## Au5In2 in C2/c
DFT-r2SCAN results
resistivity times mean free path along worst axis: 13.5 ×10⁻¹⁶ Ω m²

## AuCu2Rh in P4/mmm
DFT-r2SCAN results
resistivity times mean free path along worst axis: 12.9 ×10⁻¹⁶ Ω m²